Calculated properties

Task: estimate the r²SCAN, with a core hole result for SrCu4As2 in R-3m.
Answer: average Cu 2p3/2 binding energy (core-hole method) 933.17 eV and ΔE_B of Cu 2p3/2 (max − min over sites) 0.11 eV